Simulation summary

Formula  Space group  Case  Theory  Remark  Result
magnesium cyanamide (MgCN2)  P6_3/mmc  substitutional Si impurity at the N site  r2SCAN with HSE06 band edges  further charges may be stable  zero phonon line (electron capture at charge 0) 1.65 eV; relaxation energy (electron capture at charge 0) 0.70 eV; mean phonon energy (electron capture at charge 0) 103 meV; lower bound on the Huang Rhys factor (electron capture at charge 0) 6.8; classical barrier to nonradiative capture (electron capture at charge 0) 0.32 eV; emission peak if radiative (electron capture at charge 0) 0.94 eV
rocksalt rubidium hydride  Fm-3m  substitutional Cd impurity at the Rb site  r2SCAN+rVV10 with HSE06 band edges  -  zero phonon line (hole capture at charge -1) 2.56 eV; relaxation energy (hole capture at charge -1) 1.69 eV; mean phonon energy (hole capture at charge -1) 41 meV; lower bound on the Huang Rhys factor (hole capture at charge -1) 41.3; classical barrier to nonradiative capture (hole capture at charge -1) 0.11 eV; emission peak if radiative (hole capture at charge -1) 0.87 eV
Lu5GaS9  P-1  vacancy on the Lu sublattice, 2i site at (0.25, 0.49, 0.01)  r2SCAN with HSE06 band edges  further charges may be stable  zero phonon line (electron capture at charge +1) 1.38 eV; classical barrier to nonradiative capture (electron capture at charge +1) 0.00 eV
ordered WSe0.5S1.5  P-6m2  vacancy on the S sublattice, 2g site at (0, 0, 0.31)  r2SCAN+rVV10 with HSE06 band edges  -  zero phonon line (hole capture at charge -1) 1.07 eV; relaxation energy (hole capture at charge -1) 0.09 eV; mean phonon energy (hole capture at charge -1) 22 meV; lower bound on the Huang Rhys factor (hole capture at charge -1) 4.1; classical barrier to nonradiative capture (hole capture at charge -1) 2.61 eV; emission peak if radiative (hole capture at charge -1) 0.98 eV